## tetragonal ScAgOSe (space group P4/nmm), temperature: 600, bands: hse06, doping: 21
Boltzmann transport at a constant relaxation time (r2SCAN's bands fitted to HSE06's, with spin-orbit coupling) results
thermoelectric power for 10²¹ electrons/cm³ at 600 K assuming a constant relaxation time: -112 μV K⁻¹
electron conductivity effective mass at n = 10²¹ cm⁻³ and 600 K: 0.86 m_0
N$_{v}$*K* at 600 K for an electron density of 10²¹ cm⁻³: 3.7
power factor S²σ at optimal electron doping at 600 K for a relaxation time of 10 fs: 41.2 μW/(cm K²)
maximum n-type power factor along the best axis at 600 K (τ = 10 fs): 71.9 μW/(cm K²)
ratio of the maximum n-type power factor along the best axis to the worst-axis power factor at the same carrier concentration and 600 K: 2.5